Simulation summary

CrPbF6 (space group #166) | HSE06 (remark: another spin order may be lower) | total magnetic moment: 2.0 μB/formula unit
Mn2DyGe2 (space group #139) | HSEsol (remark: other calculations of this phase find no net moment) | total magnetic moment: 12.33 μB/formula unit
HfCuSn (space group P63mc) | r2SCAN | total magnetic moment: 0.00 μB/formula unit
PtNiBa6 (space group #163) | r2SCAN | total magnetic moment: 0.20 μB/formula unit
V2Ni5O8F4 (space group #2) | r2SCAN | total magnetic moment: 0.00 μB/formula unit
zirconyl carbonate (space group #14) | r2SCAN | total magnetic moment: 0.00 μB/formula unit
NiPtCoFe3 (space group #38) | PBE (remark: another spin order may be lower) | total magnetic moment: 10.64 μB/formula unit
GaHg2KS4 (space group #23) | r²SCAN+rVV10 | total magnetic moment: 0.00 μB/formula unit